DFT results

Q: What does PET-OMat-S (machine-learned potential) give for CdPb₂SeTe₂ in Imm2, no. 44?
A: The conventional cell volume (Z = 2) is 375.6 Å³ and the volume per atom is 31.30 Å³.

Task: estimate the PBEsol result for Zr2PbB in R-3m.
Answer: conventional cell volume (hexagonal axes, 12 atoms) 231.8 Å³

Q: What does HSE06 give for AlCaZn in F4̄3m, no. 216?
A: The conventional cell volume is 293.0 Å³ and the number of atoms in the cell is 12.

Q: What does r2SCAN give for Cs₈Ge₆O₃₅TeTi₆Zr₄ in P1, no. 1?
A: The conventional cell volume (Z = 1) is 1066 Å³.

Task: estimate the r2SCAN+rVV10 result for KN₂W in I4̄2d, no. 122.
Answer: conventional cell volume 287.8 Å³, number of atoms in the cell 16 and volume per atom 17.99 Å³

Q: What does r2SCAN give for AlBiO₃ in R3̄, no. 148?
A: The conventional cell volume (hexagonal axes) is 451.1 Å³, the number of formula units Z is 6 and the volume per atom is 15.04 Å³.

Task: estimate the PET-MAD-S 1.6 (machine-learned potential) result for InLa₂N₄Sc in P4/mmm, no. 123.
Answer: conventional cell volume 124.3 Å³, number of formula units Z 1 and volume per atom 15.54 Å³

Task: estimate the PET-MAD-S 1.6 (machine-learned potential) result for Mo2AlSiGe2 in Amm2.
Answer: conventional cell volume (12 atoms) 173.4 Å³ and volume per atom 14.45 Å³

Task: estimate the SCAN result for CuIr in P-6m2.
Answer: conventional cell volume 25.77 Å³ and number of formula units Z 1

Task: estimate the r2SCAN result for SrPtAg4 in P-6m2.
Answer: conventional cell volume 125.1 Å³, number of atoms in the cell 6 and volume per atom 20.85 Å³

Q: What does SevenNet-0 (machine-learned potential) give for Gd2Ge2O7 in C2/m?
A: The conventional cell volume is 329.2 Å³, the number of atoms in the cell is 22 and the volume per atom is 14.96 Å³.

Task: estimate the PBEsol result for CaO₈SnSrTi₂ in Cm, no. 8.
Answer: conventional cell volume 345.2 Å³ and number of formula units Z 2